Computed values

* Sc3GaC (Pm-3m), electrons: r²SCAN + SOC (remark: The undoped crystal's own electrons and holes change the coefficient by 10 μV/K or more up to 10²⁰ per cm³ at 300 K, up to 10²⁰ at 600 K and up to 10²¹ at 900 K, and the second set's often at heavier doping and lower temperature too. Those values hang on the overlap, and on giving electrons and holes the same relaxation time. r2SCAN can close a real gap. HSE06 gives these bands no gap) Seebeck coefficient at 300 K (doping 1e+18 per cm³) -34 μV/K, Seebeck coefficient at 300 K (doping 1e+19 per cm³) -36 μV/K, Seebeck coefficient at 300 K (doping 1e+20 per cm³) -49 μV/K, Seebeck coefficient at 300 K (doping 1e+21 per cm³) -43 μV/K
* monoclinic SrHfF6 (P21/c), holes: r²SCAN + SOC (remark: The holes are so heavy that they may hop rather than move in bands, which the calculation assumes) Seebeck coefficient at 300 K (doping 1e+18 per cm³) 823 μV/K, Seebeck coefficient at 300 K (doping 1e+19 per cm³) 625 μV/K, Seebeck coefficient at 300 K (doping 1e+20 per cm³) 426 μV/K, Seebeck coefficient at 300 K (doping 1e+21 per cm³) 227 μV/K
* tetragonal Ba3Sc2F12 (P4/mbm), electrons: r²SCAN + SOC (remark: The electrons are so heavy that they may hop rather than move in bands, which the calculation assumes) Seebeck coefficient at 300 K (doping 1e+18 per cm³) -726 μV/K, Seebeck coefficient at 300 K (doping 1e+19 per cm³) -527 μV/K, Seebeck coefficient at 300 K (doping 1e+20 per cm³) -330 μV/K, Seebeck coefficient at 300 K (doping 1e+21 per cm³) -143 μV/K
* pyrite-type SiN2, electrons: r²SCAN + SOC Seebeck coefficient at 300 K (doping 1e+18 per cm³) -634 μV/K, Seebeck coefficient at 300 K (doping 1e+19 per cm³) -436 μV/K, Seebeck coefficient at 300 K (doping 1e+20 per cm³) -243 μV/K, Seebeck coefficient at 300 K (doping 1e+21 per cm³) -88 μV/K
* Th3P4-type Zr3N4, holes: HSE06 + SOC Seebeck coefficient at 300 K (doping 1e+18 per cm³) 519 μV/K, Seebeck coefficient at 300 K (doping 1e+19 per cm³) 324 μV/K, Seebeck coefficient at 300 K (doping 1e+20 per cm³) 152 μV/K, Seebeck coefficient at 300 K (doping 1e+21 per cm³) 51 μV/K
* tetragonal MgInGaSe4 (I-4), electrons: r²SCAN + SOC Seebeck coefficient at 300 K (doping 1e+18 per cm³) -297 μV/K, Seebeck coefficient at 300 K (doping 1e+19 per cm³) -124 μV/K, Seebeck coefficient at 300 K (doping 1e+20 per cm³) -33 μV/K
* orthorhombic MgSeO3 (Pnma), electrons: r²SCAN + SOC Seebeck coefficient at 300 K (doping 1e+18 per cm³) -631 μV/K, Seebeck coefficient at 300 K (doping 1e+19 per cm³) -433 μV/K, Seebeck coefficient at 300 K (doping 1e+20 per cm³) -238 μV/K, Seebeck coefficient at 300 K (doping 1e+21 per cm³) -75 μV/K
* SrCrO4 (I41/a), holes: r²SCAN + SOC Seebeck coefficient at 300 K (doping 1e+18 per cm³) 744 μV/K, Seebeck coefficient at 300 K (doping 1e+19 per cm³) 545 μV/K, Seebeck coefficient at 300 K (doping 1e+20 per cm³) 348 μV/K, Seebeck coefficient at 300 K (doping 1e+21 per cm³) 159 μV/K
* antifluorite Na2O, holes: HSE06 + SOC (remark: The holes are so heavy that they may hop rather than move in bands, which the calculation assumes) Seebeck coefficient at 300 K (doping 1e+18 per cm³) 915 μV/K, Seebeck coefficient at 300 K (doping 1e+19 per cm³) 717 μV/K, Seebeck coefficient at 300 K (doping 1e+20 per cm³) 518 μV/K, Seebeck coefficient at 300 K (doping 1e+21 per cm³) 321 μV/K
* wurtzite InP (P63mc), electrons: r²SCAN + SOC Seebeck coefficient at 300 K (doping 1e+18 per cm³) -191 μV/K, Seebeck coefficient at 300 K (doping 1e+19 per cm³) -62 μV/K
* hexagonal CaAgP (P-62m), holes: HSE06 + SOC Seebeck coefficient at 300 K (doping 1e+18 per cm³) 262 μV/K, Seebeck coefficient at 300 K (doping 1e+19 per cm³) 107 μV/K, Seebeck coefficient at 300 K (doping 1e+20 per cm³) 34 μV/K
* trigonal Sn2TeS6 (P-31m), electrons: r²SCAN + SOC (remark: The undoped crystal's own electrons and holes change the coefficient by 10 μV/K or more up to 10¹⁸ per cm³ at 900 K, and the second set's often at heavier doping and lower temperature too. Those values hang on the gap, and on giving electrons and holes the same relaxation time. r2SCAN usually makes a gap too narrow. HSE06 gives these bands a gap of 1.36 eV) Seebeck coefficient at 300 K (doping 1e+18 per cm³) -562 μV/K, Seebeck coefficient at 300 K (doping 1e+19 per cm³) -365 μV/K, Seebeck coefficient at 300 K (doping 1e+20 per cm³) -182 μV/K, Seebeck coefficient at 300 K (doping 1e+21 per cm³) -67 μV/K